Simulation summary

1. a-Si$_{16}$As$_{45}$Se$_{39}$ (at.%): r2SCAN with HSE06's shift (remark: a learned potential made the glass) refractive index at a wavelength of 1550 nm 2.778
2. Mn-Pd-Cu compound MnPd$_3$Cu$_2$ (Cmmm, No. 65): r²SCAN manganese 3d occupation number per atom 5.4, normalized first moment of the occupied Mn 3d projected density of states about E$_F$ -3.14 eV, palladium 4d occupation number per atom 9.5, normalized first moment of the occupied Pd 4d projected density of states about E$_F$ -2.92 eV, copper 3d occupation number per atom 9.8, normalized first moment of the occupied Cu 3d projected density of states about E$_F$ -2.13 eV
3. V-Pt-Ga compound VPtGa (F$\bar{4}$3m, No. 216): TASK conduction-band effective mass 0.26 m₀
4. C$_{14}$H$_{19}$NO (Pc, No. 7): r2SCAN+rVV10 conduction-band effective mass 3.00 m₀
5. Sr-Zn-In-Sn compound SrZnIn$_2$Sn (I4mm, No. 107): PET-OMat-S (machine-learned potential) incompressibility 38 GPa
6. BaSrZnSe$_3$ (barium strontium zinc selenide) (Pnma, No. 62): r2SCAN+rVV10 ⟨V$_{Bader}$⟩(Ba) 26.6 Å³, ⟨V$_{Bader}$⟩(Sr) 19.8 Å³, ⟨V$_{Bader}$⟩(Zn) 14.4 Å³, ⟨V$_{Bader}$⟩(Se) 35.9 Å³
7. Y4Rh3Ge (Pmm2): r²SCAN bare intraband plasma frequency ħω_p 2.28 eV, lowest unscreened intraband plasma energy over electric-field directions 1.46 eV, lowest plasmon energy ħω_pl 13.40 eV, plasmonic quality factor −ε$_1$/ε$_2$ at 633 nm 0.12, solar-weighted absorptance of an optically thick sample 41 %, daylight transmission at 10 nm thickness 23 %
8. CaMgPb$_2$P$_4$ (calcium magnesium lead phosphide) (I$\bar{4}$, No. 82), (3,3) superlattice: HSE06 theoretical bandgap 1.2 eV
9. FeAsO$_4$ (Pmn2$_1$, No. 31): r2SCAN+U energy separation to the next valence band of the same spin 0.03 eV
10. Pu$_2$SeF$_4$ (R$\bar{3}$m, No. 166): r2SCAN shifted to the HSE06 gap ordinary-ray index of refraction at a wavelength of 589 nm 2.17, RI at 589 nm (along c) 2.19
11. Ag2WS4 (P-42m): r2SCAN+rVV10 incompressibility 20 GPa
12. CrSO$_4$·5H$_2$O (P$\bar{1}$, No. 2): r2SCAN+U+rVV10 Pugh's ratio B/G 2.46, longitudinal speed of sound 5.00 km s⁻¹, transverse speed of sound 2.56 km s⁻¹, mean sound speed 2.87 km s⁻¹, T$_{Debye}$ 418 K, amorphous limit of the lattice thermal conductivity 1.3 W m-1 K-1